Computed values

compound, space group, case, theory, remark, result
calcium gallium iridium oxide Ca2GaIrO6, "P2_1/c, No. 14", -, r²SCAN, without LO-TO splitting, highest zone-center phonon frequency 755 cm-1
InVBr2F, P4/mmm, -, HSE06, -, computed band gap 1.61 eV
Al4(P2S6)3, "C2, No. 5", -, derived from diffusion Monte Carlo on cohesion (with LDA's fixed nodes) and from the RPA on formation and cohesion (on r2SCAN's orbitals), -, shortfall of the RPA's cohesive energy 0.13 eV per atom
cadmium tin oxide CdSnO2, "I-42d, No. 122", constrained to the CdZnO2 lattice, PBEsol, without LO-TO splitting, highest zone-center phonon frequency 500 cm-1
lithium platinum oxide Li8PtO6, "R-3, No. 148", -, r²SCAN, -, mean longitudinal polar phonon 77 meV
BaMg2Au, R3m, "Pd substituting for Au, 1 in 8", r2SCAN+D3(BJ)-ATM, -, substitution energy 0.19 eV
Sc-Bi compound ScBi, "P6_3/mmc, No. 194", -, r2SCAN+rVV10, -, formation energy -0.86 eV/atom
GaAlN2, I-42d, -, r²SCAN, -, energy above hull 14 meV/atom; cohesive energy 5.13 eV/atom; density 4.75 g/cm³